r²SCAN with spin–orbit coupling gives CB electrons in GaSbS$_3$ in Pnma a Seebeck coefficient at room temperature and a carrier concentration of 1e+18 cm⁻³ of -453 μV K⁻¹, a Seebeck coefficient at room temperature and a carrier concentration of 1e+19 cm⁻³ of -259 μV K⁻¹, a Seebeck coefficient at room temperature and a carrier concentration of 1e+20 cm⁻³ of -99 μV K⁻¹ and a Seebeck coefficient at room temperature and a carrier concentration of 1e+21 cm⁻³ of -30 μV K⁻¹.